Computed values

[r2SCAN with independent particles and HSE06's gap, at long wavelengths] B3 Na1 Se5 [Pna21], gap: HSE06, wavelength: 589, thickness: 500: long-wavelength refractive index (IPA) = 2.27, long-wavelength birefringence in the independent-particle approximation = 0.197
[HSE06+D3] (SF3)(BF4) [I-4]: computed band gap = 7.70 eV
[ensemble Monte Carlo (on r2SCAN's valleys corrected by HSE06)] kesterite-type Cu2MgSnSe4: relative decrease in electron velocity between the peak-velocity field and twice that field = 25 %, electron peak velocity v_peak = 1.41 10⁷ cm/s, field strength at which the electron drift velocity rises to 90% of its maximum = 8.6 kV/cm, μe along the field (Monte Carlo) = 2000 cm² V⁻¹ s⁻¹, field E_peak of maximum electron drift velocity = 12 kV/cm, average electron energy at 100 kV/cm = 0.510 eV
[MS-PBEl] W-Mo-Ru-Ag compound WMoRu4Ag2 [Amm2]: density of states within about 0.2 eV of the Fermi energy = 0.937 states/eV per atom
[r2SCAN] V7Ru [I4/mmm]: smallest vanadium–vanadium separation d_min = 2.54 angstrom, shortest V–Ru bond length = 2.58 angstrom
[HSE06 + SOC] Nb-Fe-Pd-Sn compound Nb2FePdSn2 [I-42d], electrons: peak τ-scaled power factor σS²/τ at 300 K = 7.8 ×10¹⁰ W/(m K² s), peak τ-scaled power factor σS²/τ at 600 K = 24 ×10¹⁰ W/(m K² s), peak τ-scaled power factor σS²/τ at 900 K = 44 ×10¹⁰ W/(m K² s)
[PBEsol] La-Co-Al compound LaCoAl6 [P4/mmm]: min. optical phonon freq. at Γ (imag. as negative) = 86.53 1/cm, phonon-limited basal-plane resistivity at 300 K = 16.10 μΩ·cm, phonon resistivity ρph parallel to c at T = 300 K = 28.70 μΩ·cm, λe-ph = 0.301, electron MFP at 300 K = 9.290 nm
[r2SCAN+U] yttrium silver nickel oxide (YAg3Ni4O12) [Im-3]: Ni atomic magnetic moment μ(Ni) = 1.17 Bohr magnetons, O atomic magnetic moment μ(O) = -0.07 Bohr magnetons